First-principles data

r²SCAN predicts that Li4Tl3Pb (Im-3m) has a net moment per formula unit of 0.00 μB.

r²SCAN gives cadmium silicon diphosphide (CdSiP₂) (I4̄2d) a magnetic moment of 0.00 μB per formula unit.

r2SCAN+rVV10 predicts that Fr2PaAt6 (Fm-3m) has a magnetic moment of 0.00 μB per formula unit.

HSE predicts that CaCoAuSi₂ (I4̄m2) (remark: another spin order may be lower) has a magnetic moment of 1.89 μB/formula unit.

r²SCAN predicts that TaOs4Al3 (Pmma) has a net moment per formula unit of 0.00 μB.

r2SCAN+rVV10 predicts that Tl2MnGeTe4 (I-42m) has a net moment per formula unit of 0.00 μB.

r²SCAN predicts that BaCO3 (P63mc) has a magnetic moment per formula unit of 0.00 μB.

rev-vdW-DF2 gives Ba₂IrGa (R3m) a net magnetic moment of 0.00 μB/formula unit.

r2SCAN+D4 gives rock-salt europous oxide a total spin moment of 7.0 μB/formula unit.

GGA-PBEsol predicts that Ba₄GaAl₅MoO₁₆ (I4̄m2) has a magnetic moment of 0.00 μB/formula unit.

PBE+U predicts that Mn₂Cr₃O₈ (P6₃mc) (remark: another spin order may be lower) has a total magnetic moment of 16.00 μB per formula unit.

r²SCAN gives BaSr(O₂)₂ (P4/mmm) a magnetic moment of 0.00 μB per formula unit.

HSE predicts that Sr₂AsI (R3̄m) has a total magnetic moment per formula unit of 0.00 μB.

r2SCAN+U predicts that FeZrO4 (P2/c) has a magnetic moment of 0.00 μB/formula unit.

r²SCAN predicts that Ta₂MnIr₃GaGe₂ (P3m1) has a magnetic moment of 0.00 μB per formula unit.

r²SCAN gives Ba(OCN)I (Pnma) a total magnetic moment of 0.00 μB/formula unit.

r²SCAN predicts that Bi8IrO15 (Cm) has a total magnetic moment of 0.00 μB/formula unit.

r²SCAN gives Gd₃TlC (Pm3̄m) a magnetic moment of 0.00 μB per formula unit.

r2SCAN+rVV10 gives BiTa2S7 (I4/mcm) a magnetic moment of 0.00 μB/formula unit.

r²SCAN gives LiHgNiF6 (P-31c) a magnetic moment of 0.00 μB/formula unit.

GGA-PBEsol gives V₃Fe₂Pt (P3m1) (remark: another spin order may be lower) a total spin moment of 1.08 μB/formula unit.

WC predicts that Nd₂SbO₂ (I4/mmm) (remark: other calculations of this phase find no net moment) has a total magnetic moment of 6.12 μB/formula unit.

r2SCAN+rVV10 gives LuGa₃O₆ (C2/c) a magnetic moment of 0.00 μB per formula unit.

optB88-vdW gives CuCdZn₂O₄ (Pm) (remark: another spin order may be lower) a total magnetic moment per formula unit of 1.00 μB.

DFT-LDA gives cobalt monoaluminide (CoAl) (R3̄m) a total magnetic moment per formula unit of 0.46 μB.

GGA-PBE predicts that GdPdSn (P6̄2m) has a net moment per formula unit of 0.00 μB.

r²SCAN gives Ti3MoCo4 (R-3m) (remark: another spin order may be lower) a total magnetic moment of 5.60 μB per formula unit.

GGA-PBE predicts that AgMnF₄ (R3̄) has a magnetic moment of 4.00 μB/formula unit.

r2SCAN+rVV10 predicts that Pa₂Mo (I4/mcm) has a magnetic moment per formula unit of 0.00 μB.

r2SCAN+rVV10 predicts that CoFeSe₃ (Pca2₁) (remark: the magnetic order is undecided) has a total magnetic moment of 1.0 μB per formula unit.

r²SCAN gives LaCuO₃ (Pm3̄m) a magnetic moment of 0.00 μB/formula unit.

r2SCAN+U gives Fe₂SiO₅ (I4₁/amd) a magnetic moment per formula unit of 0.00 μB.